{"formula": "rhombohedral RhAlF6", "sg": "R-3, No. 148", "xc": "DFT-r2SCAN", "unit cell volume (hexagonal axes) [Å³]": 266.7, "number of atoms in the cell": 24, "volume per atom [Å³]": 11.11}